First-principles data

kesterite-type CZGeSe by r²SCAN+SOC (remark: The undoped crystal's own electrons and holes change the coefficient by 10 μV/K or more up to 10¹⁹ per cm³ at 600 K and up to 10²⁰ at 900 K, and the second set's often at heavier doping and lower temperature too. Those values, of which some even have their sign reversed, hang on the gap, and on giving electrons and holes the same relaxation time. r2SCAN usually makes a gap too narrow. HSE06 gives these bands a gap of 0.99 eV) => undoped Seebeck coefficient (300 K) -371 μV/K, undoped Seebeck coefficient (600 K) -192 μV/K, undoped Seebeck coefficient (900 K) -127 μV/K
BaLaCuS₃ (space group #62) by r²SCAN+SOC (remark: The undoped crystal's own electrons and holes change the coefficient by 10 μV/K or more up to 10¹⁸ per cm³ at 900 K, and the second set's often at heavier doping and lower temperature too. Those values hang on the gap, and on giving electrons and holes the same relaxation time. r2SCAN usually makes a gap too narrow) => undoped Seebeck coefficient (900 K) -536 μV/K
CdZnTe₂ (space group #122) by HSE06+SOC => undoped Seebeck coefficient (a, 900 K) -560 μV/K, undoped Seebeck coefficient (c, 900 K) -553 μV/K
Zr₃Ni₂Pd₂Sb₄ (space group #6) by r²SCAN+SOC (remark: The undoped crystal's own electrons and holes change the coefficient by 10 μV/K or more up to 10²¹ per cm³ at 300 K, up to 10²¹ at 600 K and up to 10²¹ at 900 K, and the second set's often at heavier doping and lower temperature too. Those values, of which some even have their sign reversed, hang on the overlap, and on giving electrons and holes the same relaxation time. HSE06 gives these bands no gap) => undoped Seebeck coefficient (300 K) -23 μV/K, undoped Seebeck coefficient (600 K) -30 μV/K, undoped Seebeck coefficient (900 K) -34 μV/K
LiYGa₄ (space group #187) by HSE06+SOC => undoped Seebeck coefficient (300 K) -14 μV/K, undoped Seebeck coefficient (600 K) -25 μV/K, undoped Seebeck coefficient (900 K) -33 μV/K